normal spinel MgAl₂O₄, temperature: 300, mass of: Mg, mass: 112.4 by Boltzmann equation in r2SCAN, with Mg's mass set to 112.4 => directionally averaged κ_L at 300 K from the r2SCAN phonon BTE with one element's mass altered 26.86 W/(m K), largest eigenvalue of κ_lat (r2SCAN, phonon BTE, T = 300 K, one element's mass altered) 26.86 W/(m K), lattice thermal conductivity along the least conductive direction at 300 K (BTE, r2SCAN, one element's atomic mass modified) 26.86 W/(m K), κ_lat anisotropy ratio (max/min) at 300 K from the r2SCAN phonon BTE with mass substitution on a single element 1.00, r2SCAN BTE isotope-pure κ_ph at T = 300 K, averaged over directions, with one element assigned a different mass 28.78 W/(m K), average frequency-normalised phonon broadening at 300 K from Boltzmann transport in r2SCAN with a modified mass for one element 0.90 %
ordered Mg₀.₅Cd₀.₅Sb₂ (No. 22), temperature: 300, mass of: Mg, mass: 112.4 by Boltzmann equation in r2SCAN+rVV10, with Mg's mass set to 112.4 => directionally averaged κ_L at 300 K from the r2SCAN phonon BTE with one element's mass altered 1.87 W/(m K), largest eigenvalue of κ_lat (r2SCAN, phonon BTE, T = 300 K, one element's mass altered) 2.55 W/(m K), lattice thermal conductivity along the least conductive direction at 300 K (BTE, r2SCAN, one element's atomic mass modified) 1.29 W/(m K), κ_lat anisotropy ratio (max/min) at 300 K from the r2SCAN phonon BTE with mass substitution on a single element 1.98, r2SCAN BTE isotope-pure κ_ph at T = 300 K, averaged over directions, with one element assigned a different mass 1.88 W/(m K), average frequency-normalised phonon broadening at 300 K from Boltzmann transport in r2SCAN with a modified mass for one element 2.22 %
ZnGa₂GeN₄ (No. 31), temperature: 300, mass of: Ga, mass: 27.0 by Boltzmann equation in r2SCAN, with Ga's mass set to 27 => directionally averaged κ_L at 300 K from the r2SCAN phonon BTE with one element's mass altered 70.60 W/(m K), largest eigenvalue of κ_lat (r2SCAN, phonon BTE, T = 300 K, one element's mass altered) 75.79 W/(m K), lattice thermal conductivity along the least conductive direction at 300 K (BTE, r2SCAN, one element's atomic mass modified) 63.25 W/(m K), κ_lat anisotropy ratio (max/min) at 300 K from the r2SCAN phonon BTE with mass substitution on a single element 1.20, r2SCAN BTE isotope-pure κ_ph at T = 300 K, averaged over directions, with one element assigned a different mass 75.74 W/(m K), average frequency-normalised phonon broadening at 300 K from Boltzmann transport in r2SCAN with a modified mass for one element 0.50 %
AlTaO₄ (No. 109), temperature: 300, mass of: Al, mass: 10.8 by Boltzmann equation in r2SCAN, with Al's mass set to 10.8 => directionally averaged κ_L at 300 K from the r2SCAN phonon BTE with one element's mass altered 12.62 W/(m K), largest eigenvalue of κ_lat (r2SCAN, phonon BTE, T = 300 K, one element's mass altered) 12.97 W/(m K), lattice thermal conductivity along the least conductive direction at 300 K (BTE, r2SCAN, one element's atomic mass modified) 11.93 W/(m K), κ_lat anisotropy ratio (max/min) at 300 K from the r2SCAN phonon BTE with mass substitution on a single element 1.09, r2SCAN BTE isotope-pure κ_ph at T = 300 K, averaged over directions, with one element assigned a different mass 12.63 W/(m K), average frequency-normalised phonon broadening at 300 K from Boltzmann transport in r2SCAN with a modified mass for one element 1.90 %
ordered PtSe₀.₂S₀.₈ (No. 84), temperature: 300, mass of: Pt, mass: 106.4 by Boltzmann equation in r2SCAN, with Pt's mass set to 106.4 => directionally averaged κ_L at 300 K from the r2SCAN phonon BTE with one element's mass altered 52.25 W/(m K), largest eigenvalue of κ_lat (r2SCAN, phonon BTE, T = 300 K, one element's mass altered) 53.87 W/(m K), lattice thermal conductivity along the least conductive direction at 300 K (BTE, r2SCAN, one element's atomic mass modified) 49.00 W/(m K), κ_lat anisotropy ratio (max/min) at 300 K from the r2SCAN phonon BTE with mass substitution on a single element 1.10, r2SCAN BTE isotope-pure κ_ph at T = 300 K, averaged over directions, with one element assigned a different mass 53.51 W/(m K), average frequency-normalised phonon broadening at 300 K from Boltzmann transport in r2SCAN with a modified mass for one element 0.30 %